Simulation summary

Within PBE0, the Hf_{Zr}-La_{Zr} associate in baddeleyite (zirconium dioxide) is found to have a binding energy (positive if they attract) (Hf_Zr(0) + La_Zr(0) → Hf_Zr–La_Zr(0)) of 0.04 eV and a binding energy (positive if they attract) (Hf_Zr(0) + La_Zr(-1) → Hf_Zr–La_Zr(-1)) of 0.01 eV.